Formula & Symmetry & Theory & Result \\
\hline
tetragonal LaAl$_{7}$N$_{8}$ & P4/mmm, no. 123 & PET-OMat-S (machine-learned potential) & conventional cell volume (Z = 1) 162.7 Å³; volume per atom 10.17 Å³ \\
orthorhombic Cu$_{2}$SiTe$_{3}$ & Cmc2$_{1}$, no. 36 & r²SCAN+rVV10 & cell volume (Z = 4) 614.6 Å³; volume per atom 25.61 Å³ \\
orthorhombic Co$_{4}$Pd$_{3}$Ni & Immm, no. 71 & EAM (force field) & cell volume V (Z = 2) 203.4 Å³ \\
hexagonal Zr$_{2}$NiSbP & P6$_{3}$/mmc, no. 194 & r²SCAN & cell volume V (10 atoms) 184.3 Å³ \\